First-principles data

## CaO₂ (Immm)
r²SCAN results
field gradient Vzz (Ca): 1.46 ×10²¹ V/m²
field gradient's asymmetry (Ca): 0.91
quadrupole coupling size (Ca): 1.44 MHz
highest NQR line (Ca): 0.280 MHz
field gradient Vzz (O): 30.2 ×10²¹ V/m²
field gradient's asymmetry (O): 0.07